DFT results

Q: What does DFT (PBE) give for trigonal AlB$_2$P$_2$Sb [P3m1, No. 156]?
A: The unit cell volume (6 atoms) is 102.1 Å³.

Task: estimate the hybrid DFT (HSE06) result for tetragonal CaGe$_2$Zn$_2$ [I4/mmm, No. 139].
Answer: unit cell volume (10 atoms) 196.3 Å³

Q: What does DFT (PBE) give for perovskite RbPdF$_3$?
A: The unit cell volume is 82.60 Å³ and the number of atoms in the cell is 5.

Q: What does DFT (r2SCAN) give for hexagonal Ti$_2$InB [P6$_3$/mmc, No. 194]?
A: The unit cell volume is 129.8 Å³ and the number of formula units Z is 2.

Q: What does PET-OMat-S (machine-learned potential) give for rhombohedral SnCd$_2$Zn$_2$Te$_5$ [R3m, No. 160]?
A: The unit cell volume (hexagonal axes) is 1058 Å³ and the number of atoms in the cell is 30.

Task: estimate the DFT (PBEsol) result for monoclinic Sr$_2$Na$_4$SeS$_3$ [Cm, No. 8].
Answer: unit cell volume 498.3 Å³ and number of formula units Z 2

Task: estimate the DFT (PBEsol) result for rhombohedral TiCrNi$_2$Sb$_2$ [R3m, No. 160].
Answer: unit cell volume (hexagonal axes) 302.0 Å³ and number of formula units Z 3

Q: What does r2SCAN+rVV10 give for monoclinic Sr$_2$SiSe$_4$ [P2$_1$, No. 4]?
A: The unit cell volume is 387.4 Å³ and the number of formula units Z is 2.